Ca$_{2}$Ge$_{3}$O$_{8}$ (C2/m) / r2SCAN / vibrational entropy (50 K): 8 J/(mol K) / vibrational entropy (100 K): 40 J/(mol K) / vibrational entropy (200 K): 126 J/(mol K) / vibrational entropy (298 K): 209 J/(mol K) / vibrational entropy (600 K): 399 J/(mol K) / vibrational entropy (1000 K): 556 J/(mol K)
NiZnGe (Imma) / PBEsol+DMFT / electronic heat capacity coefficient γ: 4.026 mJ/(mol K²)
RuNi$_{8}$ (I4/mmm) / PBEsol+DMFT / electronic heat capacity coefficient γ: 83.178 mJ/(mol K²)
VCr2Co5 (I4/mmm) / PBEsol+DMFT / electronic heat capacity coefficient γ: 31.952 mJ/(mol K²)
La$_{2}$Pt$_{4}$Zn$_{5}$ (Fmmm) / r2SCAN / energy above hull: 42 meV/atom / cohesive energy: 4.25 eV/atom / states at Fermi level: 0.37 per eV per atom / unenhanced Sommerfeld coefficient: 9.6 mJ/(mol K²) / density: 10.98 g/cm³ / formation energy with spin-orbit coupling: -0.782 eV/atom
V$_{2}$AuC (R-3m) / PBEsol+DMFT / electronic heat capacity coefficient γ: 5.984 mJ/(mol K²)
Cu$_{2}$CoSn (F-43m) / PBEsol+DMFT / electronic heat capacity coefficient γ: 10.080 mJ/(mol K²)
Ca$_{4}$NTe$_{2}$ (I4/mmm) / r2SCAN+rVV10 / energy above hull: 74 meV/atom / cohesive energy: 4.11 eV/atom / states at Fermi level: 0.46 per eV per atom / unenhanced Sommerfeld coefficient: 7.56 mJ/(mol K²) / density: 3.98 g/cm³ / formation energy with spin-orbit coupling: -1.438 eV/atom